Simulation summary

Ga4Ru3Co (P4/mmm)
functional: r2SCAN
3d-projected local density of states at the Fermi level per eV per cobalt atom: 0.68
4d-projected local density of states at the Fermi level per eV per ruthenium atom: 1.54
4s-projected local density of states at the Fermi level per eV per gallium atom: 0.008
4p-projected local density of states at the Fermi level per eV per gallium atom: 0.12

Mg2SbSe (R-3m)
functional: r2SCAN
5s-projected local density of states at the Fermi level per eV per antimony atom: 0.012
5p-projected local density of states at the Fermi level per eV per antimony atom: 0.93
4p-projected local density of states at the Fermi level per eV per selenium atom: 0.019

SnTi4C2Sb (P-6m2)
functional: r2SCAN
3d-projected local density of states at the Fermi level per eV per titanium atom: 0.80
5s-projected local density of states at the Fermi level per eV per tin atom: 0.030
5p-projected local density of states at the Fermi level per eV per tin atom: 0.22
2p-projected local density of states at the Fermi level per eV per carbon atom: 0.058
5s-projected local density of states at the Fermi level per eV per antimony atom: 0.023
5p-projected local density of states at the Fermi level per eV per antimony atom: 0.41

HfSc5N5 (C2/m)
functional: r2SCAN
3d-projected local density of states at the Fermi level per eV per scandium atom: 0.47
5d-projected local density of states at the Fermi level per eV per hafnium atom: 0.35
2p-projected local density of states at the Fermi level per eV per nitrogen atom: 0.050

Al8Ir4Sc3 (Fm-3m)
functional: r2SCAN
3d-projected local density of states at the Fermi level per eV per scandium atom: 0.95
5d-projected local density of states at the Fermi level per eV per iridium atom: 0.31
3p-projected local density of states at the Fermi level per eV per aluminum atom: 0.26

GaCu2Mg3Ca2 (Cm)
functional: r2SCAN
3d-projected local density of states at the Fermi level per eV per calcium atom: 0.36
3d-projected local density of states at the Fermi level per eV per copper atom: 0.053
4s-projected local density of states at the Fermi level per eV per gallium atom: 0.033
4p-projected local density of states at the Fermi level per eV per gallium atom: 0.58

In2Au6Ti (C2/m)
functional: r2SCAN
3d-projected local density of states at the Fermi level per eV per titanium atom: 1.32
5d-projected local density of states at the Fermi level per eV per gold atom: 0.090
5s-projected local density of states at the Fermi level per eV per indium atom: 0.11
5p-projected local density of states at the Fermi level per eV per indium atom: 0.32

In3Sc2La (P4/mmm)
functional: r2SCAN
5d-projected local density of states at the Fermi level per eV per lanthanum atom: 0.83
4f-projected local density of states at the Fermi level per eV per lanthanum atom: 0.14
3d-projected local density of states at the Fermi level per eV per scandium atom: 0.81
5s-projected local density of states at the Fermi level per eV per indium atom: 0.044
5p-projected local density of states at the Fermi level per eV per indium atom: 0.23